Simulation summary

Q: What does rVV10 give for a 2D slab of BiSb₅SeTe₈ in Cm, No. 8 (1 layer)?
A: The energy of formation is -0.06 eV per atom.

Q: What does r2SCAN+U give for SnMnMgLaO₆ in Pc, No. 7?
A: The hole mass (at 4° from the normal to the ab plane) is 2.1 m_e, the hole mass (along b) is 5.9 m_e and the hole mass (at 4° from a) is 17 m_e.